NiSi(101)/Si(111) interface with Hf substituted for Ni, 1.95×10¹⁴ atoms/cm²
functional: r2SCAN
remark: another sort of site lies lower; a lone dopant may differ; an idealized interface; this method failed its lab check
n-type SBH: 0.49 eV
p-type Schottky barrier height: 0.29 eV

ZrRuB4 in Pbam, No. 55
functional: r2SCAN
ΔE_f: -0.65 eV per atom

CrRhF6 in P-31c, No. 163
functional: GAM
largest on-site spin moment: 2.923 Bohr magnetons

YZn17Al in R3m
functional: r2SCAN
free-carrier plasma frequency: 4.60 eV
Fermi-surface rms average of v_F: 7.73 ×10⁵ m/s
ρλ: 19.4 ×10⁻¹⁶ Ω m²
ħω_p,min: 4.55 eV
largest intraband plasma frequency: 4.70 eV
ρλ along the most favorable axis: 19.4 ×10⁻¹⁶ Ω m²

Ni4InSb in C2/m, No. 12
functional: r2SCAN
remark: without LO-TO splitting
highest phonon wavenumber at q = 0 (without LO–TO splitting): 223 cm^-1

film of orthorhombic IrGe(101) on rock-salt LiI(111)
functional: r2SCAN+rVV10
remark: this method failed a lab check: work of separation
interfacial work of separation: 0.674 J m-2

La3Mn2Sb3O14 in R-3m, No. 166
functional: r2SCAN+U and HSE06
remark: has imaginary modes
optical dielectric constant: 3.96
real part of the refractive index: 1.99
birefringence Δn: 0.004
R (below E_g): 0.110
electronic polarizability: 34.9 Å³ per formula unit
highest polar LO phonon frequency: 723 cm^-1

Mg3V2O8 in R-3m, O vacancy, site 18h at 0.15 0.85 0.58
functional: r2SCAN with HSE06 band edges
remark: further charges may be stable
unpaired electron count at charge +2: 0.00
unpaired electron count at charge +1: 1

LaY2Au in Pnma, No. 62
functional: r2SCAN
average Bader volume per La atom: 30.6 Å3
average Bader volume per Y atom: 26.4 Å3
average Bader volume per Au atom: 39.9 Å3

ordered Ga1.5Al0.5O3 in P-1, No. 2, O self-interstitial, in the growth environment that most promotes this defect
functional: r2SCAN with HSE06 band edges
remark: further charges may be stable
defect formation energy E^f for a mid-gap Fermi level: 3.39 eV

NaLi2Ba3H9 in P-3m1, No. 164
functional: r2SCAN
average Bader volume per Na atom: 8.1 Å3
average Bader volume per Li atom: 3.4 Å3
average Bader volume per Ba atom: 26.4 Å3
average Bader volume per H atom: 12.1 Å3

MnTi5S10 in P-3m1, No. 164
functional: r2SCAN+rVV10
free-carrier plasma frequency: 1.29 eV
Fermi-surface rms average of v_F: 2.35 ×10⁵ m/s
ρλ: 76.9 ×10⁻¹⁶ Ω m²
ħω_p,min: 0.35 eV
largest intraband plasma frequency: 1.56 eV
ρλ along the most favorable axis: 53.3 ×10⁻¹⁶ Ω m²

MoGa3 in Pm-3m, No. 221
functional: PBEsol
net spin moment: 0.25 μB/atom

La6IrPd3 in P21/c, No. 14
functional: r2SCAN
average net Bader charge per La atom: 1.23 e
average net Bader charge per Ir atom: -2.09 e
average net Bader charge per Pd atom: -1.76 e

Zr2Ir2In in P4/mbm, No. 127
functional: r2SCAN
V/N: 19.0 Å³/atom

Fe6CoAl(02-21) surface in R-3m, No. 166
functional: r2SCAN
E_surf: 2.41 J m-2